{"compound": "SrGaGe", "space_group": "P63/mmc", "method": "DFT (r2SCAN)", "theoretical density [g/cc]": 5.11, "atomisation energy per atom [eV atom⁻¹]": 3.47, "N(EF) [per eV per atom]": 0.33}
{"compound": "NbO6RhSr2", "space_group": "P2_1/c, #14", "method": "DFT (r2SCAN)", "theoretical density [g/cc]": 6.20, "decomposition energy ΔEd (compound minus competing phases) [meV atom⁻¹]": -35, "atomisation energy per atom [eV atom⁻¹]": 5.93}
{"compound": "Ag3OY", "space_group": "P4/nmm, #129", "method": "DFT (r2SCAN)", "theoretical density [g/cc]": 7.66, "atomisation energy per atom [eV atom⁻¹]": 4.39, "N(EF) [per eV per atom]": 0.233}
{"compound": "Lu3NO3", "space_group": "Cmcm, #63", "method": "r²SCAN+rVV10", "theoretical density [g/cc]": 10.82, "decomposition energy ΔEd (compound minus competing phases) [meV atom⁻¹]": 105, "atomisation energy per atom [eV atom⁻¹]": 7.18}